DFT results

| Compound | Symmetry | Theory | Result |
|---|---|---|---|
| tetragonal La5Sb2AsN | P4/mmm, No. 123 | r2SCAN+rVV10 | Im ε_inter at ħω = 3 eV 8.7; Im ε_inter at ħω = 5 eV 8.1 |
| BaSrAgIn | Amm2 | DFT (r2SCAN) | Im ε_inter at ħω = 0.5 eV 50; Im ε_inter at ħω = 0.75 eV 31; Im ε_inter at ħω = 1 eV 23; Im ε_inter at ħω = 1.25 eV 17; Im ε_inter at ħω = 1.5 eV 16; Im ε_inter at ħω = 2 eV 9.5 |
| trigonal Mg2Ni12P7 | P-3, No. 147 | DFT (r2SCAN) | Im ε_inter at ħω = 0.5 eV 65; Im ε_inter at ħω = 0.75 eV 49; Im ε_inter at ħω = 1 eV 35; Im ε_inter at ħω = 1.25 eV 26; Im ε_inter at ħω = 1.5 eV 21; Im ε_inter at ħω = 2 eV 17 |
| tetragonal Li3Pt2P | I41/amd, No. 141 | DFT (r2SCAN) | Im ε_inter at ħω = 0.5 eV 39; Im ε_inter at ħω = 0.75 eV 38; Im ε_inter at ħω = 1 eV 27; Im ε_inter at ħω = 1.25 eV 23; Im ε_inter at ħω = 1.5 eV 17; Im ε_inter at ħω = 2 eV 21 |